{"compound": "monoclinic C₁₄H₈CuN₈", "space_group": "Cc, monoclinic", "method": "HSE06", "calculated E_gap [eV]": 3.67}
{"compound": "monoclinic RbAg₂AuSe₂", "space_group": "C2/m, monoclinic", "method": "evGW0@r2SCAN", "calculated E_gap [eV]": 2.74}
{"compound": "Ba3Ti2O6", "space_group": "I4/mmm", "method": "HSE06", "calculated E_gap [eV]": 0.00}
{"compound": "Sr2UZrO6", "space_group": "P21/c", "method": "HSE06", "calculated E_gap [eV]": 2.78}